4H-SiC (P63mc, no. 186), vacancy-N pair (V(C)–N(C))
functional: DFT-HSE06
transition level above valence band (+3/+2): 1.13 eV
transition level below conduction band (+3/+2): 2.01 eV
transition level above valence band (+2/+1): 1.26 eV
transition level below conduction band (+2/+1): 1.88 eV
transition level above valence band (+1/0): 1.74 eV
transition level below conduction band (+1/0): 1.40 eV

monoclinic HfO2 (P21/c), Si on Hf's site next to Sr on Hf's site
functional: PBE0
remark: some electrons of Si_Hf–Sr_Hf(-4) may be the host's own
transition level above valence band (-2/-4): 5.85 eV

CaSc2O4 (Cmcm), Li on Ca's site
functional: DD-RSH-CAM
remark: further charges may be stable
transition level above valence band (+1/-1): 1.66 eV
transition level below conduction band (+1/-1): 4.25 eV

cubic SnBaO3 (Pm-3m, no. 221), O vacancy (V(O))
functional: DFT-HSE06
remark: further charges may be stable
transition level above valence band (+2/+1): 2.41 eV
transition level below conduction band (+2/+1): 0.10 eV
transition level above valence band (+1/0): 2.51 eV
transition level below conduction band (+1/0): 0.01 eV

Sc4C3 (I-43d, no. 220), C self-interstitial (C(i))
functional: r²SCAN with HSE06 band edges
remark: further charges may be stable
transition level above valence band (0/-1): 0.00 eV
transition level below conduction band (0/-1): 1.01 eV
transition level above valence band (-1/-2): 0.15 eV
transition level below conduction band (-1/-2): 0.86 eV

diamond cubic Si (Fd-3m), Pt on Si's site next to interstitial F
functional: DFT-r2SCAN
remark: at or just beyond a band edge in HSE06
transition level above valence band (-1/-2): 0.99 eV

AgCd2InSe4 (I-42m), Cd vacancy
functional: r²SCAN+rVV10 with HSE06 band edges
remark: further charges may be stable
transition level above valence band (-1/-2): 0.66 eV
transition level below conduction band (-1/-2): 0.53 eV

BiI3 (P-31m, no. 162), I self-interstitial (I(i))
functional: DFT-HSE06
transition level above valence band (+1/-1): 1.57 eV
transition level below conduction band (+1/-1): 1.31 eV